Calculated properties

According to r2SCAN+U, NiSrK2F6 (space group Pmmn) has a quadrupole coupling size (Sr) of 37.2 MHz, a highest NQR line (Sr) of 5.96 MHz, a field gradient Vzz (Ni) of -0.071 ×10²¹ V/m², a field gradient's asymmetry (Ni) of 0.00, a quadrupole coupling size (Ni) of 0.279 MHz and a highest NQR line (Ni) of 0.140 MHz.

At the r2SCAN + SOC level, ordered Hg0.2Cd0.8Se (space group R3m) (remark: The undoped crystal's own electrons and holes change the coefficient by 10 μV/K or more up to 10¹⁸ per cm³ at 600 K and up to 10¹⁹ at 900 K, and the second set's often at heavier doping and lower temperature too. Those values, of which some even have their sign reversed, hang on the gap, and on giving electrons and holes the same relaxation time. r2SCAN usually makes a gap too narrow. HSE06 gives these bands a gap of 0.86 eV) shows a undoped Seebeck coefficient (300 K) of -594 μV/K, a undoped Seebeck coefficient (600 K) of -318 μV/K and a undoped Seebeck coefficient (900 K) of -224 μV/K.

At the r2SCAN+rVV10 level, AuRbI3 (space group C2/m) shows a formation energy of -0.75 eV per atom.

According to r²SCAN, Ti3Zn5 (space group Cmmm) has an elastic constant (C44) of 74.6 GPa, an elastic constant (C55) of 77.8 GPa and an elastic constant (C66) of 89.0 GPa.

At the r2SCAN+rVV10 level, C15H17FN2O5 (space group P21) shows a mean Bader charge (C) of 0.24 e, a mean Bader charge (H) of 0.06 e, a mean Bader charge (O) of -0.79 e, a mean Bader charge (N) of -0.04 e and a mean Bader charge (F) of -0.69 e.

According to r²SCAN, Cs4Sn4BrCl11 (space group Pm) has a mean electron effective mass of 0.91 electron masses.

According to r²SCAN, Fe2TaTi (space group P4/mmm) has a nearest neighbours (Ta–Fe) of 2.62 Å and a nearest neighbours (Ti–Fe) of 2.62 Å.

According to r²SCAN, the 119Sn Mössbauer spectrum of Sn2NiSc (space group Cmcm) has a mean isomer shift against CaSnO3 or SnO2 of 1.66 mm/s.

According to r²SCAN, RhCr (space group Cmmm) has an interband ε2 (0.5 eV) of 88, an interband ε2 (0.75 eV) of 58, an interband ε2 (1 eV) of 54, an interband ε2 (1.25 eV) of 47, an interband ε2 (1.5 eV) of 38 and an interband ε2 (2 eV) of 28.

At the r²SCAN level, the (101) GaAuLa surface (space group Imm2) (La-terminated, with La and 2 Ga beneath) shows a work function of 2.33 eV.

According to r2SCAN+rVV10, cubic LaTe(100)/tetragonal Cu2ZnGeS4(001) (remark: this method failed a lab check: work of separation) has a work of separation of 1.50 J/m².

According to r2SCAN with HSE06 band edges, the v_Si defect in 15R-SiC (space group R3m) (Wyckoff site 3a, x = 0, y = 0, z = 0.27) has a transition level above valence band (+2/+1) of 1.39 eV, a transition level above valence band (-1/-2) of 2.61 eV and a transition level below conduction band (-1/-2) of 0.25 eV.

According to r²SCAN, LaAu(CO3)2 (space group C2/c) has a static dielectric constant of 8.5.

At the r²SCAN level, Heusler AlTaNi2 (remark: the crystal is unstable) shows an energy given off on taking up solid Al of 1.02 eV per Al atom.

At the r²SCAN level, IrNiY2 (space group Fm-3m) shows an electrons per atom (filled shells, Y 4d) of 2.2, a band centre from the Fermi level (filled shells, Y 4d) of -2.61 eV, an electrons per atom (filled shells, Ni 3d) of 8.9, a band centre from the Fermi level (filled shells, Ni 3d) of -1.62 eV, an electrons per atom (filled shells, Ir 5d) of 8.1 and a band centre from the Fermi level (filled shells, Ir 5d) of -2.74 eV.

According to GGA-PBEsol, the v_Ni⁰ defect (9-fold site) in Ni3Pt3Ge4 (space group Amm2) (30-atom simulation cell) has a density of states within about 0.4 eV of the Fermi level of 0.407 states/eV per atom.